r2SCAN+rVV10 run on Ba2ZnAs2(010)/t-ZrO2(101) finished: work of separation = 0.821 J/m^2, closest atomic contact across the interface = 2.74 Å, interface dipole Δ = -1.75 eV
r2SCAN+rVV10 run on Pnma YF3(010) on I-42m Cu2ZnGeS4(110) finished: work of separation = 0.203 J/m^2, closest atomic contact across the interface = 2.17 Å, interface dipole Δ = -0.185 eV
r2SCAN+rVV10 run on Pd3B(001)/CaS(100) (remark: this method failed a lab check: work of separation) finished: work of separation = 1.17 J/m^2
r2SCAN+rVV10 run on Pm-3m PrCd(110) on P-3m1 Ag2F(10-10) finished: work of separation = 3.10 J/m^2, closest atomic contact across the interface = 2.25 Å, contact potential difference = -1.58 eV